Computed values

r2SCAN+U run on Ni₂Mo₃O₈ in No. 186 finished: elastic shear modulus = 63 GPa, modulus of elasticity = 170 GPa
r2SCAN, with independent particles run on WFe₂B₃ in No. 63 finished: imaginary part of the film's refractive index at 193 nm = 2.06, refractive index n of the film at 193 nm = 2.24, thickness needed to block 193 nm light to OD 3 = 51 nm